tetragonal In2SnS (No. 122) (biaxial ε∥ = +4.5%, (001) plane) was studied in GAM, where its energy difference ΔE with respect to the unstrained lattice equals 15.69 meV per atom and its average in-plane stress (σxx + σyy)/2 (tensile > 0) equals 1.546 GPa.

tetragonal GeSi5 (No. 119) (ε_[110] = -1%, uniaxial) was studied in Tersoff (force field), where its energy difference ΔE with respect to the unstrained lattice equals 0.622 meV per atom and its uniaxial stress (tension positive) equals -0.963 GPa.

Within DFT (r2SCAN), Ti4Ru6Bi2SbAs (Cm) (-2% biaxial strain in the (001) plane) is found to have an energy difference ΔE with respect to the unstrained lattice of 14.02 meV per atom and an average in-plane stress (σxx + σyy)/2 (tensile > 0) of -6.539 GPa.

Au3Cu (Pm-3m) (+1% biaxial strain in the (110) plane) was studied in DFT-PBEsol, where its energy difference ΔE with respect to the unstrained lattice equals 1.251 meV per atom and its average in-plane stress (σxx + σyy)/2 (tensile > 0) equals 1.746 GPa.

Within r2SCAN+D3(BJ), tetragonal AgAlSe2 (No. 115) (biaxial ε∥ = +1.5%, (001) plane) is found to have an energy difference ΔE with respect to the unstrained lattice of 2.113 meV per atom and an average in-plane stress (σxx + σyy)/2 (tensile > 0) of 0.944 GPa.

Within DFT (r2SCAN), trigonal InAl2P2As (No. 156) (biaxial ε∥ = +3%, (10-10) plane) is found to have an energy difference ΔE with respect to the unstrained lattice of 19.24 meV per atom and an average in-plane stress (σxx + σyy)/2 (tensile > 0) of 4.359 GPa.

Within DFT-PBEsol, alpha-NaCoO2 (under biaxial strain of +2% in the (0001) plane, other dimensions fixed) is found to have an energy difference ΔE with respect to the unstrained lattice of 9.223 meV per atom.

orthorhombic Al2PSb (No. 26) (ε_[001] = -1.2%, uniaxial) was studied in DFT (LDA), where its energy difference ΔE with respect to the unstrained lattice equals 1.400 meV per atom and its uniaxial stress (tension positive) equals -1.534 GPa.